We ran DFT-HSE06 on ZnGeAsP in Cc, monoclinic and found that its net spin moment is 0.00 μB per atom.
When Ta2CSe2 in P-3m1 is calculated with DFT-r2SCAN, the net spin moment is 0.00 μB per atom.
We ran r2SCAN+U on Ca2FeAl2Si3O12(OH) in P21/m and found that its net spin moment is 0.00 μB per atom.
When Mg4CoSTe4 in I-4, tetragonal is calculated with DFT-PBEsol, the net spin moment is 0.30 μB per atom.
When Ca3Ag4Si3 in C2/m is calculated with DFT-r2SCAN, the net spin moment is 0.00 μB per atom.
When Am5As2O10Cl in C2/m, monoclinic is calculated with DFT-r2SCAN, the net spin moment is 0.00 μB per atom.
When Sm3Rh2Ge3 in Cmcm, orthorhombic is calculated with DFT-r2SCAN (remark: 4f moments left out), the net spin moment is 0.00 μB per atom.
We ran DFT-r2SCAN on ScZr3MoTc7 in Cm, monoclinic and found that its net spin moment is 0.00 μB per atom.
When Ti9Ga2Al in P4/mmm, tetragonal is calculated with DFT-r2SCAN, the net spin moment is 0.00 μB per atom.
We ran DFT-r2SCAN on CsCl-type MnNi and found that its net spin moment is 2.40 μB per atom.
When Li2NiO2 in P-3m1 is calculated with PBEsol+U, the net spin moment is 0.40 μB per atom.
When Mg8CoAl15O32 in R-3m, rhombohedral is calculated with DFT-r2SCAN, the net spin moment is 0.00 μB per atom.